Computed values

Mg1 Mo1 O6 Te1 (P2$_{1}$2$_{1}$2, orthorhombic), thulium atom occupying a tellurium lattice site (Tm$_{Te}$) / r2SCAN+rVV10 with HSE06 band edges / N$_{unpaired}$ (excluding 4f, q = +1): 0.00 / N$_{unpaired}$ (excluding 4f, q = 0): 1 / N$_{unpaired}$ (excluding 4f, q = -1): 0.00
Sn2O(SO4) (P-421c), Nd on Sn's site, site 8e at 0.01 0.16 0.13 / r2SCAN with HSE06 band edges / N$_{unpaired}$ (excluding 4f, q = +1): 0.00 / N$_{unpaired}$ (excluding 4f, q = 0): 1 / N$_{unpaired}$ (excluding 4f, q = -3): 0.00
Al1 Se5 Sr2 Tb1 (Cmc2$_{1}$, orthorhombic), missing terbium atom (V$_{Tb}$) / r2SCAN+rVV10 with HSE06 band edges (remark: further charges may be stable) / N$_{unpaired}$ (excluding 4f, q = +3): 0.00 / N$_{unpaired}$ (excluding 4f, q = +2): 1 / N$_{unpaired}$ (excluding 4f, q = +1): 0.00 / N$_{unpaired}$ (excluding 4f, q = -2): 1 / N$_{unpaired}$ (excluding 4f, q = -3): 0.00